Computed values

Ba2GaInO5 [Cmc2_1, #36] | r²SCAN | formation enthalpy: -2.38 eV/atom
Rb2ClF6 [I4/mmm] | HSE | calculated electronic band gap: 2.05 eV